{"formula": "GaBP2", "sg": "No. 115", "xc": "r²SCAN+D3(BJ)", "remark": "doubtful: the cell and its end members may not have kept one structure", "energy of mixing from BP and GaP in the F-43m structure [meV/atom]": 242.9}